Computed values

CdIn3Sn2 [P4/mmm, tetragonal]
functional: r²SCAN
unit-cell volume (6 atoms): 156.7 Å³

In2GaPAs2 [Cm, monoclinic]
functional: PET-MAD-S 1.6 (machine-learned potential)
cell volume V: 306.7 Å³
number of formula units Z: 2

Ta2CoAl3 [R-3m, rhombohedral]
functional: SevenNet-l3i5 (machine-learned potential)
volume of the conventional unit cell (hexagonal axes, 18 atoms): 264.7 Å³

TaTi3Ge2Si6 [C2, monoclinic]
functional: r²SCAN
volume of the conventional unit cell: 347.9 Å³
number of formula units Z: 2
volume per atom: 14.50 Å³

Co3In2Ge2 [Immm, orthorhombic]
functional: PET-OMat-S (machine-learned potential)
volume of the conventional unit cell: 217.7 Å³
number of atoms in the cell: 14

ZrVP [Pnma, orthorhombic]
functional: r²SCAN
conventional cell volume (Z = 4): 183.4 Å³

Na4LiPu3O12 [Im-3m, cubic]
functional: r²SCAN
unit cell volume: 576.8 Å³
number of formula units Z: 2

Ga5AlP2As4 [R3, rhombohedral]
functional: MACE-MPA-0 (machine-learned potential)
unit-cell volume (hexagonal axes, 36 atoms): 818.0 Å³

MgTaCo2 [P4/mmm]
functional: HISS
remark: doubtful
cell volume (Z = 1): 61.31 Å³

Na2PuBr6 [Pnnm, orthorhombic]
functional: r²SCAN+U
unit cell volume (Z = 2): 605.7 Å³

MgZrIrIn [F-43m, cubic]
functional: MACE-MPA-0+D3(BJ) (machine-learned potential)
unit cell volume (Z = 4): 282.0 Å³

ordered Si0.5Ge0.5 [Pmma, orthorhombic]
functional: GGA-PBE
unit cell volume (4 atoms): 87.74 Å³
volume per atom: 21.94 Å³

Ga3AlN3Sb [P3m1, trigonal]
functional: MACE-MPA-0 (machine-learned potential)
unit cell volume (Z = 1): 123.2 Å³
volume per atom: 15.40 Å³

KBiZr2O6 [R3, rhombohedral]
functional: BEEF-vdW
volume of the conventional unit cell (hexagonal axes): 446.4 Å³
number of atoms in the cell: 30

ordered PtS0.6SeTe0.4 [P3m1, trigonal]
functional: HSE06+D3(BJ)
remark: doubtful: it relaxed to a cell whose proportions differ from the given one's by over 8%
unit cell volume (15 atoms): 286.9 Å³

Mg3SnSe2Te2 [R3m, rhombohedral]
functional: PET-MAD-S 1.6 (machine-learned potential)
volume of the unit cell (hexagonal axes): 600.8 Å³
number of atoms in the cell: 24